DFT results

Calculations on a Zn self-interstitial in ZnCN2 (zinc carbodiimide) (I-42d, #122) with HSE06 hybrid DFT (remark: further charges may be stable) yield a (0/+2) defect level above the top of the valence band of 2.81 eV and a (0/+2) defect level below the bottom of the conduction band of 2.11 eV.
With r²SCAN+SOC, we obtain for electron transport in tetragonal barium dicarbide a S at carrier concentration 1e+18 cm⁻³ and T = 300 K of -484 μV K⁻¹, a S at carrier concentration 1e+19 cm⁻³ and T = 300 K of -288 μV K⁻¹, a S at carrier concentration 1e+20 cm⁻³ and T = 300 K of -116 μV K⁻¹ and a S at carrier concentration 1e+21 cm⁻³ and T = 300 K of -29 μV K⁻¹.
Calculations on Sr5Au2Bi (I4/mcm) with r2SCAN meta-GGA yield a DOS at EF with SOC of 0.47 per eV per atom.
With r2SCAN meta-GGA, we obtain for Ga2MgRu2 (P4/mbm, #127) a maximum ρλ over the transport axes of 55.1 ×10⁻¹⁶ Ω m².